Within DFT-PBE, LiZrTiSi2 [P42/mnm] is found to have a unit cell volume of 328.8 Å³ and a number of atoms in the cell of 20.
Within DFT-r2SCAN, CaSi2 [P63/mmc] is found to have a unit cell volume of 125.6 Å³ and a number of formula units Z of 2.
Within GFN1-xTB (tight binding), ordered AlP0.75As0.25 [P-4m2] is found to have a unit cell volume (8 atoms) of 171.7 Å³ and a volume per atom of 21.46 Å³.
Mg2EuCu9 [P63/mmc] was studied in MACE-MPA-0 (machine-learned potential), where its unit cell volume equals 364.5 Å³, its number of formula units Z equals 2 and its volume per atom equals 15.19 Å³.